Simulation summary

Task: estimate the MS1 result for tetragonal As1 Mg4 P2 Rb1 (P4/mmm, tetragonal).
Answer: volume of the unit cell (Z = 1) 203.7 Å³ and volume per atom 25.46 Å³

Task: estimate the r²SCAN result for Zr2GaC (P63/mmc).
Answer: cell volume 136.1 Å³, number of formula units Z 2 and volume per atom 17.01 Å³

Q: What does r²SCAN give for monoclinic C3 Ta1 Ti5 (C2/m, monoclinic)?
A: The cell volume is 964.8 Å³, the number of formula units Z is 8 and the volume per atom is 13.40 Å³.

Q: What does HSE give for hexagonal C3 Ca3 Se1 (P$\bar{6}$m2, hexagonal)?
A: The unit cell volume is 133.2 Å³, the number of formula units Z is 1 and the volume per atom is 19.02 Å³.